Calculated properties

AgCd₂AlTe₄ (I4̄2m) by PET-MAD-S 1.6+D3(BJ) (machine-learned potential) => lowest optical phonon at the zone centre (negative if imaginary) 29.95 cm⁻¹